Computed values

crystal	space group	theory	result
IrDyGe$_2$	Immm, No. 71	DFT (r2SCAN)	DOS(E$_F$) (with SOC) 0.29 per eV per atom
Zn$_4$Au$_2$Ni	I4/mmm, No. 139	DFT (r2SCAN)	DOS(E$_F$) (with SOC) 0.37 per eV per atom
Al$_2$Ir$_2$Co$_2$MnHf	P$\bar{4}$m2, No. 115	DFT (r2SCAN)	DOS(E$_F$) (with SOC) 0.18 per eV per atom; E$_{coh}$ with spin-orbit coupling 5.55 eV atom⁻¹
BiAu$_4$Mg$_5$	P4/mmm, No. 123	DFT (r2SCAN)	DOS(E$_F$) (with SOC) 0.30 per eV per atom
Ti4CBi2N	P-3m1	DFT (r2SCAN)	DOS(E$_F$) (with SOC) 0.64 per eV per atom
Ta$_2$CrSeS$_5$	Cm, No. 8	r2SCAN+rVV10	DOS(E$_F$) (with SOC) 0.37 per eV per atom
Th$_4$Sb$_3$N$_4$	Amm2, No. 38	DFT (r2SCAN)	DOS(E$_F$) (with SOC) 0.14 per eV per atom
SnNi$_5$	C2/m, No. 12	DFT (r2SCAN)	DOS(E$_F$) (with SOC) 1.02 per eV per atom
Mn$_2$CuTe$_4$	Fd$\bar{3}$m, No. 227	r2SCAN+rVV10	DOS(E$_F$) (with SOC) 0.39 per eV per atom
SnIn$_2$Ba	P2$_1$/m, No. 11	DFT (r2SCAN)	DOS(E$_F$) (with SOC) 0.36 per eV per atom
Ga$_2$Ir$_2$Ba	Fddd, No. 70	DFT (r2SCAN)	DOS(E$_F$) (with SOC) 0.06 per eV per atom
Sc2HfIr	Cmcm	DFT (r2SCAN)	DOS(E$_F$) (with SOC) 0.76 per eV per atom; E$_{coh}$ with spin-orbit coupling 5.68 eV atom⁻¹
Sc4Pt5	P63/mcm	DFT (r2SCAN)	DOS(E$_F$) (with SOC) 0.48 per eV per atom; E$_{coh}$ with spin-orbit coupling 5.80 eV atom⁻¹
Sn$_4$In	Immm, No. 71	DFT (r2SCAN)	DOS(E$_F$) (with SOC) 0.44 per eV per atom
ordered W$_{0.75}$Mo$_{0.25}$	Immm, No. 71	DFT (r2SCAN)	DOS(E$_F$) (with SOC) 0.38 per eV per atom
Ga$_2$Pt$_9$Rh	P4/mmm, No. 123	DFT (r2SCAN)	DOS(E$_F$) (with SOC) 0.86 per eV per atom
SnBa$_2$Te$_5$	Pnma, No. 62	r2SCAN+rVV10	DOS(E$_F$) (with SOC) 0.07 per eV per atom
PdTiSb	Pnma, No. 62	DFT (r2SCAN)	DOS(E$_F$) (with SOC) 0.39 per eV per atom
PtNb$_2$Ti	P4$_2$/mmc, No. 131	DFT (r2SCAN)	DOS(E$_F$) (with SOC) 0.64 per eV per atom; E$_{coh}$ with spin-orbit coupling 6.20 eV atom⁻¹
Ru2Ir	Cmcm	DFT (r2SCAN)	DOS(E$_F$) (with SOC) 0.79 per eV per atom; E$_{coh}$ with spin-orbit coupling 6.26 eV atom⁻¹
Pd$_4$Rh$_2$W	C2/m, No. 12	DFT (r2SCAN)	DOS(E$_F$) (with SOC) 0.69 per eV per atom
BiLa$_4$As$_2$Te	P2/m, No. 10	r2SCAN+rVV10	DOS(E$_F$) (with SOC) 0.31 per eV per atom
Nb14FePt	P4/mmm	DFT (r2SCAN)	DOS(E$_F$) (with SOC) 0.75 per eV per atom; E$_{coh}$ with spin-orbit coupling 6.27 eV atom⁻¹
Ta$_4$SnSe$_8$	P6$_3$/mmc, No. 194	DFT (r2SCAN)	DOS(E$_F$) (with SOC) 0.29 per eV per atom